Simulation summary

Boltzmann equation in r2SCAN predicts that Au2GeO3 (space group Cmc21, no. 36) (remark: without scattering by electrons) has a ratio of the best direction's lattice thermal conductivity to the worst's at 300 K by the Boltzmann equation in r2SCAN of 1.57, a lattice thermal conductivity in r2SCAN at 300 K in the worst direction of 3.05 W/(m K) and a mean lattice thermal conductivity at 300 K by the Boltzmann equation in r2SCAN of 4.18 W/(m K).